{"formula": "Sc4Ni2IrCu", "sg": "R-3m", "case": "(11-20) surface, ending in Sc4Ni2IrCu over Sc4Ni2IrCu", "xc": "r²SCAN", "work function [eV]": 3.62}
{"formula": "Sc3Zn4Si2", "sg": "P-62m", "case": "(10-10) surface, 5.6 Å film", "xc": "DFT-LDA", "work function [eV]": 3.27}
{"formula": "LaYAuZn", "sg": "P4mm, tetragonal", "case": "(110) face, 7.7 Å film", "xc": "GGA-PBEsol", "work function [eV]": 3.30}
{"formula": "LuNi4Cd", "sg": "F-43m", "case": "(110) surface, ending in LuNi2Cd over 2 Ni", "xc": "r²SCAN", "work function [eV]": 3.84}
{"formula": "NbFeP", "sg": "Pnma, orthorhombic", "case": "(100) face, Fe termination above P", "xc": "r²SCAN", "work function [eV]": 4.62}
{"formula": "Nb3Rh", "sg": "Pm-3n", "case": "(100) surface, ending in half a plane of Nb over Nb2Rh", "xc": "r²SCAN", "work function [eV]": 4.10}
{"formula": "Cr2FeP3", "sg": "P21/c, monoclinic", "case": "(100) face", "xc": "r²SCAN", "work function [eV]": 4.93}
{"formula": "CoNi7Si8", "sg": "P-1", "case": "(01-1) surface, ending in Si over Ni, Ni, Si, Ni, Si, Si and Co", "xc": "r²SCAN", "work function [eV]": 4.78}
{"formula": "CaPtSb", "sg": "Pnma, orthorhombic", "case": "(100) face", "xc": "r²SCAN+rVV10", "work function [eV]": 2.49}
{"formula": "L12 Pt3Sn", "sg": "Pm-3m, cubic", "case": "(111) face", "xc": "r²SCAN", "work function [eV]": 5.20}
{"formula": "MnSeTe", "case": "sheet, two layers, parallel, Se over Te", "xc": "DFT-LDA", "remark": "doubtful", "work function [eV]": 4.83}
{"formula": "MnNi2", "case": "film, in (001) orientation,, about 11 Å thick ({100} on the underlying cubic axes), with Pd for the outermost Mn", "xc": "HSE", "remark": "doubtful", "work function [eV]": 4.74}
{"formula": "NaHgIn4", "sg": "Cmmm, orthorhombic", "case": "(151) face", "xc": "r²SCAN", "work function [eV]": 3.65}
{"formula": "Ca8Y", "sg": "I4/mmm", "case": "(001) surface", "xc": "r²SCAN", "work function [eV]": 2.76}
{"formula": "K2BaAu4", "sg": "R-3m, rhombohedral", "case": "(0001) face", "xc": "r²SCAN", "work function [eV]": 2.06}
{"formula": "SrRu2As2", "sg": "I4/mmm, tetragonal", "case": "(001) face, half a layer of Sr termination above As", "xc": "r²SCAN", "work function [eV]": 1.56}